DFT results

amorphous Al26Si11.7O62.3 / r²SCAN+rVV10 (remark: a learned potential made the glass; this method failed its lab check; its conductivities tend to be low) / Allen–Feldman thermal conductivity κAF at T = 600 K 1.49 W/m·K
Ag2AuCu3Zn8 (Pm, monoclinic), under 5 GPa pressure / PET-MAD-S 1.6 (machine-learned potential) (remark: doubtful: the cells may differ in a second way, such as a distortion that only some of them made, so their differences needn't come from the stated change) / atomic volume 13.5 Å3/atom
InNi3Zn2 (R-3m, rhombohedral) / PBEsol / atomic volume 13.9 Å3/atom
Ga2In4LaPd (P4/mmm, tetragonal), neutral O_i, 32-atom host supercell, chemical potentials taken from the elemental phases / BEEF-vdW (remark: doubtful: it includes the strain energy of another functional's geometry) / E_form -2.39 eV
AgCaLaPd (Amm2, orthorhombic) / MACE-MPA-0 (machine-learned potential) / heat of formation -0.57 eV/atom
AsBa4 (Fdd2, orthorhombic) / r²SCAN+rVV10 / electric field gradient Vzz at As -2.08 ×10²¹ V/m² / EFG asymmetry parameter η at the As site 0.04 / As quadrupolar coupling constant CQ (absolute value) 15.7 MHz / position of the highest-frequency peak in the arsenic NQR spectrum 7.84 MHz
anatase (titanium(IV) oxide), Mg_Ti / HSE06 (remark: the host may rearrange around Mg_Ti(+2); the host may rearrange around Mg_Ti(+1)) / double donor level (1+/2+) above Ev 0.56 eV / double donor level (1+/2+) below Ec 3.09 eV
AlLaSe3 (C2/m, monoclinic) / r²SCAN+rVV10 / effective mass of holes in the b direction 0.50 m_e / hole effective mass along a direction 8° from [101] 0.82 m_e / effective mass of holes at 27° to the c-axis 1.1 m_e
CoGa2Hf6 (P-62m, hexagonal) / r2SCAN / G 67.6 GPa / elastic modulus (E) 172 GPa / Poisson's ratio σ 0.27 / mass density 12.3 g cm⁻³ / bulk modulus (K) 127 GPa / AU 0.10
ZnBeTe2 (I-42d) / HSE06 with spin-orbit coupling where it matters, at 300 K / valence-band DOS effective mass md* from HSE06 0.70 m_e
CuRh3Sr2 (R-3m, rhombohedral) / r2SCAN / G 39.3 GPa / elastic modulus (E) 104 GPa / Poisson's ratio σ 0.33 / mass density 8.07 g cm⁻³ / bulk modulus (K) 98.9 GPa / AU 0.22
Au2Ga2Ni3 (R-3m, rhombohedral) / r2SCAN / bulk resistivity times mean free path along the axis where the product is largest 9.89 ×10⁻¹⁶ Ω m²
greenockite (cadmium monosulfide) / r²SCAN+SOC / σaa/τ at zero doping and T = 900 K 0.00022 ×10¹⁸ per Ω m s / undoped conductivity σ along lattice vector c divided by scattering time τ at 900 K 0.00023 ×10¹⁸ per Ω m s
ZrB2(10-11) [P6/mmm]/TiSe2(0001) [P-3m1] interface / r²SCAN+rVV10 / interface separation energy 1.17 J m-2 / shortest nearest-neighbor distance across the interface 2.16 Å / contact potential difference Φ(film) − Φ(substrate) -1.39 eV
YBiV2O8 (I-4m2), (100) surface, 7.2 Å film / r2SCAN / surface energy σ 0.49 J m-2
Au2Ba8Pd3 (Cmmm, orthorhombic) / r2SCAN / mean Bader charge on barium atoms 1.03 e / mean Bader charge on palladium atoms -1.60 e / mean Bader charge on gold atoms -1.74 e
LaMn4O12Sr3 (Pmm2, orthorhombic) / r²SCAN+U / n(La 5d) per atom summed over filled states 1.1 / band center ε_5d − EF of occupied La states -3.48 eV / n(La 4f) per atom summed over filled states 0.2 / band center ε_4f − EF of occupied La states -2.46 eV / n(Mn 3d) per atom summed over filled states 4.8 / band center ε_3d − EF of occupied Mn states -4.57 eV
Ni(111) in contact with Ti2N(110) (anti-rutile type) / r²SCAN+rVV10 (remark: this method failed its lab check) / work of interfacial separation per unit area 3.82 J m-2 / adhesion energy Wad (capped at twice the metal's surface energy) 3.82 J m-2 / Young's contact angle 57 °
FeO7SbY2 (Imma, orthorhombic) / r²SCAN+U / B0 188 GPa
Y2MgGa2 (P4/mbm) / r2SCAN / electronic density of states at the Fermi level N(EF) 0.58 per eV per atom
Na2PuSnS4 (P2/m) / r2SCAN / heat of formation -1.37 eV/atom
Ag2F4Pd (I4/mmm, tetragonal) / HSE06 / computed band-gap energy 3.30 eV
In2P4SnZn (I-4, tetragonal) / r²SCANh, of the electrons alone, at long wavelengths / optical birefringence 0.005 / index of refraction 3.066
FeGa2Hf3Zr3 (P-62m, hexagonal) / r2SCAN / magnitude of the Fe spin magnetic moment with spin-orbit coupling 1.35 μB